{"formula": "intermetallic Mn4Ru2AlGa5", "sg": "I4mm, No. 107", "xc": "PET-OMat-S (machine-learned potential)", "remark": "not the ground state; doubtful: it relaxed to a cell whose proportions differ from the given one's by over 8%", "unit cell volume [Å³]": 329.2, "number of formula units Z": 2}
{"formula": "chromium ruthenium telluride CrRuTe3", "sg": "Pm, No. 6", "xc": "r2SCAN+rVV10", "unit cell volume [Å³]": 1854, "number of atoms in the cell": 80}
{"formula": "francium rubidium gold phosphide FrRb2Au3P2", "sg": "R-3m, No. 166", "xc": "r2SCAN+rVV10", "unit cell volume (hexagonal axes, Z = 3) [Å³]": 701.3, "volume per atom [Å³]": 29.22}
{"formula": "Au2ZnGeTe4", "sg": "I-42m, No. 121", "xc": "vdW-DF2", "unit cell volume (Z = 2) [Å³]": 554.9}
{"formula": "Pd2Si", "sg": "Fm-3m", "xc": "PET-OMAD-S (machine-learned potential)", "unit cell volume (12 atoms) [Å³]": 180.4, "volume per atom [Å³]": 15.03}
{"formula": "Y4AuTe2S", "sg": "P2/m, No. 10", "xc": "r2SCAN+rVV10", "unit cell volume [Å³]": 210.6, "number of atoms in the cell": 8, "volume per atom [Å³]": 26.32}
{"formula": "strontium iodide (SrI2)", "sg": "P42/nmc, No. 137", "xc": "r²SCAN", "unit cell volume [Å³]": 260.8, "number of atoms in the cell": 6}
{"formula": "intermetallic Mo4Co2NiAg", "sg": "Pmm2, No. 25", "xc": "r²SCAN", "unit cell volume [Å³]": 217.3, "number of formula units Z": 2}
{"formula": "yttrium iridium palladium carbide Y2IrPdC", "sg": "P4/mmm, No. 123", "xc": "MS0", "unit cell volume (5 atoms) [Å³]": 93.99}
{"formula": "Ge17Si3Se36S4", "sg": "P222, No. 16", "xc": "HSEsol", "unit cell volume [Å³]": 2584, "number of atoms in the cell": 60}
{"formula": "rubidium cadmium tin telluride Rb2CdSnTe4", "sg": "I-42m, No. 121", "xc": "PBEsol", "unit cell volume (16 atoms) [Å³]": 562.4}
{"formula": "Ga2Se2Te", "sg": "I41md, No. 109", "xc": "r2SCAN+SOC", "unit cell volume (Z = 4) [Å³]": 583.9, "volume per atom [Å³]": 29.20}
{"formula": "Cs2PoTeO6", "sg": "Fm-3m, No. 225", "xc": "r²SCAN", "unit cell volume (40 atoms) [Å³]": 617.6}
{"formula": "NaFeS3", "sg": "R-3", "xc": "PET-MAD-S 1.6 (machine-learned potential)", "remark": "doubtful: it relaxed to a cell whose proportions differ from the given one's by over 8%", "unit cell volume (hexagonal axes, Z = 6) [Å³]": 561.5}
{"formula": "aluminum nitride (AlN)", "xc": "PBE", "unit cell volume (Z = 2) [Å³]": 42.58}
{"formula": "intermetallic Fe4Ni15Sn", "sg": "P4/mmm, No. 123", "xc": "r²SCAN", "unit cell volume [Å³]": 224.2, "number of atoms in the cell": 20}
{"formula": "yttrium barium copper oxide YBa2Cu3O7", "sg": "Pmmm, No. 47", "xc": "r²SCAN", "unit cell volume [Å³]": 171.8, "number of formula units Z": 1}
{"formula": "intermetallic Mn3Fe9Co2Ni", "sg": "Cm, No. 8", "xc": "MACE-MPA-0 (machine-learned potential)", "unit cell volume (Z = 2) [Å³]": 330.8}
{"formula": "In2AlBAs4", "sg": "Amm2, No. 38", "xc": "LDA", "unit cell volume (16 atoms) [Å³]": 356.1}
{"formula": "strontium manganese tin oxide Sr2MnSnO6", "sg": "Fm-3m, No. 225", "xc": "r2SCANh", "unit cell volume (40 atoms) [Å³]": 478.8, "volume per atom [Å³]": 11.97}
{"formula": "BeNaAgSnSe4", "sg": "I-4, No. 82", "xc": "PET-OMAD-S (machine-learned potential)", "unit cell volume (Z = 2) [Å³]": 395.3}
{"formula": "intermetallic YCuSn", "sg": "P63/mmc, No. 194", "xc": "r²SCAN", "unit cell volume [Å³]": 131.2, "number of atoms in the cell": 6}
{"formula": "intermetallic ZnAg3", "sg": "Pm-3m, No. 221", "xc": "rVV10", "unit cell volume [Å³]": 69.66, "number of formula units Z": 1}
{"formula": "Cs2RbTaOF5", "sg": "I4mm", "xc": "PBEsol", "unit cell volume [Å³]": 410.1, "number of atoms in the cell": 20}
{"formula": "Si8C7ONH", "sg": "P3m1, No. 156", "xc": "r²SCAN", "unit cell volume (Z = 1) [Å³]": 187.6}
{"formula": "indium gallium antimonide InGaSb2", "sg": "P3m1, No. 156", "xc": "LDA", "unit cell volume [Å³]": 124.2, "number of atoms in the cell": 4}
{"formula": "MgHg3S2Se2", "sg": "P3m1, No. 156", "xc": "PET-OMAD-S (machine-learned potential)", "unit cell volume [Å³]": 210.9, "number of formula units Z": 1}
{"formula": "MoNbCN", "sg": "P4/mmm, No. 123", "xc": "SevenNet-l3i5 (machine-learned potential)", "unit cell volume (4 atoms) [Å³]": 43.14}
{"formula": "hafnium zirconium oxide HfZrO2", "sg": "P-6, No. 174", "xc": "r²SCAN", "unit cell volume (12 atoms) [Å³]": 152.3, "volume per atom [Å³]": 12.69}
{"formula": "NaRuO3", "sg": "R-3c", "xc": "PBEsol", "remark": "not the ground state; doubtful", "unit cell volume (hexagonal axes, 30 atoms) [Å³]": 319.6}
{"formula": "tin(II) monofluorophosphate (SnPO3F)", "sg": "P21/c, No. 14", "xc": "r2SCAN+rVV10", "unit cell volume (24 atoms) [Å³]": 347.3, "volume per atom [Å³]": 14.47}
{"formula": "Tl2Hg3Te4", "sg": "C2/c", "xc": "BLYP", "remark": "it relaxed far from the starting structure", "unit cell volume (36 atoms) [Å³]": 2000}